First-principles data

amorphous Ti50Hf25La25 oxide by r2SCAN+rVV10 (remark: a learned potential made the glass) → Cahill-Pohl minimum thermal conductivity at 300 K 0.94 W/mK, high-temperature amorphous limit of thermal conductivity (Cahill–Pohl) 1.1 W/mK, longitudinal sound velocity 5.12 km s⁻¹, shear wave velocity 2.66 km s⁻¹
FeRh4Ge3 [#123] by r²SCAN (remark: without LO-TO splitting) → ω_max(Γ) 219 1/cm
Cd2Si2AsP3 [C2], P vacancy, site 4c at 0.25 0.24 0.3, in the growth that favours it most by r2SCAN with HSE06 band edges (remark: further charges may be stable) → charge-state -3 formation energy (EF at the VB maximum) 7.66 eV
La2Ga [#62] by r²SCAN → average volume per atom 29.6 Å^3/atom